TaNb2W [F-43m] / r²SCAN / convex hull distance ΔE_hull 20 meV/atom / crystal binding energy relative to isolated atoms 7.23 eV atom⁻¹ / N(E_F) 1.03 per eV per atom / band value of the electronic specific heat coefficient 9.72 mJ/(mol K²) / theoretical density 13.17 g/cm^3 / formation energy per atom including spin-orbit coupling -0.028 eV atom⁻¹
Mg3Pd12Te [P4/mmm] / r²SCAN / convex hull distance ΔE_hull 43 meV/atom / crystal binding energy relative to isolated atoms 3.94 eV atom⁻¹ / N(E_F) 0.91 per eV per atom / band value of the electronic specific heat coefficient 34.4 mJ/(mol K²) / theoretical density 9.87 g/cm^3 / formation energy per atom including spin-orbit coupling -0.395 eV atom⁻¹
Cu3Sn4 [R-3m] / r²SCAN / convex hull distance ΔE_hull 57 meV/atom / crystal binding energy relative to isolated atoms 3.47 eV atom⁻¹ / N(E_F) 0.33 per eV per atom / band value of the electronic specific heat coefficient 5.53 mJ/(mol K²) / theoretical density 7.87 g/cm^3 / formation energy per atom including spin-orbit coupling 0.060 eV atom⁻¹
Sc3Zr8 [C2/m] / r²SCAN / convex hull distance ΔE_hull 77 meV/atom / crystal binding energy relative to isolated atoms 5.18 eV atom⁻¹ / N(E_F) 1.51 per eV per atom / band value of the electronic specific heat coefficient 39.0 mJ/(mol K²) / theoretical density 5.56 g/cm^3